Calculated properties

CsCl-type ruthenium aluminide by BLYP => unit cell volume 28.00 Å³, number of atoms in the cell 2
CdSbBr in P2₁/m by rVV10 => unit cell volume 190.0 Å³, number of formula units Z 2